Simulation summary

Q: What does PBEsol give for Co2FeSi in Fm-3m?
A: The electronic mean free path λ at T = 300 K weighted by contribution to the current is 17 nm and the spin polarisation of the current towards the majority spin is 95 %.